Calculated properties

Ga<sub>2</sub>Sc<sub>2</sub>Zn<sub>15</sub> (space group R-3m, no. 166) by DFT-r2SCAN -> states at the Fermi level per eV per atom of its element (Sc 3d) 0.77, states at the Fermi level per eV per atom of its element (Zn 3d) 0.006, states at the Fermi level per eV per atom of its element (Ga 4s) 0.041, states at the Fermi level per eV per atom of its element (Ga 4p) 0.19